Computed values

BaSiO3 (barium metasilicate) [R-3m] by r²SCAN -> fixed-lattice el-ph contribution to dE_g/dT at 300 K -0.71 meV/K, electron-phonon zero-point renormalization of the band gap (fixed lattice) -585 meV, electron-phonon renormalization of the band gap at 300 K (fixed lattice) -685 meV